Computed values

Compound & Space group & System & Functional & Remark & Result & experiment \\
\hline
Ca3SnGe5P6 & Cm & - & SCAN & - & DOS within ~0.4 eV of E_F 0.096 states/eV per atom & - \\
C38H30N2O2 & P-1 & - & r²SCAN+rVV10 & - & magnitude of e²qQ/h at the N site 4.92 MHz; maximum nitrogen nuclear quadrupole resonance (NQR) frequency 4.06 MHz & - \\
Ti2V2Ga3 & Cmmm & - & r2SCAN & - & Ti 3d projected DOS at the Fermi level (states/eV per Ti atom) 1.01; V 3d projected DOS at the Fermi level (states/eV per V atom) 1.04; Ga 4s projected DOS at the Fermi level (states/eV per Ga atom) 0.009; Ga 4p projected DOS at the Fermi level (states/eV per Ga atom) 0.18 & - \\
Sc2CoGa & Fm-3m & (110) surface & RPBE & on (110), C next to Sc, H to Co and Sc & RPBE energy barrier for dissociative chemisorption of CH4(g) 0.68 eV; CH4 dissociation TS energy (RPBE) 0.68 eV & - \\
In3C2F & P-1 & - & r2SCAN & - & average volume per atom 19 Å^3/atom & - \\
Fe2V3P6O24Te & P1 & - & r²SCAN+U & - & theoretical density 3.60 g/cm3 & - \\
bismuth sesquioxide & R-3c & - & r²SCAN shifted to the HSE06 gap & - & static refractive index n(0) 2.47; ε_∞ 6.08; index of refraction n for 589 nm light 2.60; Δn (long-wavelength limit) 0.015; Δn(589 nm) 0.035; Abbe number 15 & Bi2O3 (P21/c): refractive index 2.45 (at 589 nm) \\
CsSn4O8 & I4/m & - & r2SCAN & - & ε″ (interband, 3 eV) 0.12; ε″ (interband, 5 eV) 1.0 & - \\
EuPt4Ag & F-43m & - & r2SCAN & - & magnetic moment at the Eu site 6.64 Bohr magnetons; magnetic moment at the Ag site 0.03 Bohr magnetons & - \\
CuGaTeSe & Cc & at 300 K & r²SCAN+rVV10 & - & κ_L ∥ a (within one 100 nm grain) 3.9 W/mK; phonon thermal conductivity in the b direction inside one 100 nm grain 3.8 W/mK; intragranular κ_lat along the c axis (grain size 100 nm) 4.0 W/mK & - \\
Gd2AlGe6 & C2/m & - & r2SCAN & - & shear modulus 45.0 GPa; elastic modulus 114 GPa; Poisson coefficient 0.26; theoretical density 7.01 g/cm3; bulk modulus B 80.5 GPa; universal anisotropy index (5G_V/G_R + K_V/K_R − 6) 0.50 & - \\
PtHgS2 & P3m1 & - & PBEsol & - & average volume per atom 23 Å^3/atom & - \\
Ra2La2Fe4O11 & Cmmm & - & r²SCAN+U & - & hull distance 0.0 meV/atom; theoretical density 7.41 g/cm3; ΔH_f (incl. SOC) -2.580 eV/atom & - \\
La2ScSbO7 & Imma & electrons & r²SCAN+SOC & - & Seebeck coefficient α for a doping density of 1e+18/cm³ at 300 K -430 uV/K; Seebeck coefficient α for a doping density of 1e+19/cm³ at 300 K -237 uV/K; Seebeck coefficient α for a doping density of 1e+20/cm³ at 300 K -83 uV/K; Seebeck coefficient α for a doping density of 1e+21/cm³ at 300 K -21 uV/K & - \\
half-Heusler yttrium platinum antimonide & - & free holes & HSE06+SOC & - & Seebeck coefficient α for a doping density of 1e+18/cm³ at 600 K 439 uV/K; Seebeck coefficient α for a doping density of 1e+19/cm³ at 600 K 254 uV/K; Seebeck coefficient α for a doping density of 1e+20/cm³ at 600 K 100 uV/K & - \\
rhodium diantimonide & Pnnm & - & r2SCAN & - & compression modulus 113 GPa & - \\